r2SCAN run on Ba2BiRhO6 (Fm-3m, No. 225) finished: net magnetization = 0.19 Bohr magnetons per atom
r2SCAN+rVV10 run on NiPdS4 (C2/c, No. 15) (remark: may be too low, without LO-TO splitting) finished: maximum phonon wavenumber = 487 cm-1
Meep, on r2SCAN+U with the gap of HSE06 run on LiCuO2 (P21/c, No. 14) finished: wire-grid polarizer extinction ratio at 248 nm = 18.5 dB, optical transmission through the wire-grid polarizer (WGP) at 248 nm = 47 %
HSE06 run on KNa2Mg2H7 (I4/mmm) finished: calculated energy gap = 4.38 eV